## Ba3O2Te (Immm), temperature: 1200
self-consistent phonons (a learned potential corrected by PBEsol, on DFT's structure as the potential relaxed it when warm) results
lattice vibrational contribution to the free energy at 1200 K within SCPH on a PBEsol-corrected potential: -611.3 meV per atom
vibrational entropy at 1200 K by SCPH in a potential corrected to PBEsol: 443.4 J/(mol K)
temperature from which it is stable by SCPH as relaxed by a learned potential corrected to PBEsol: 0.0 K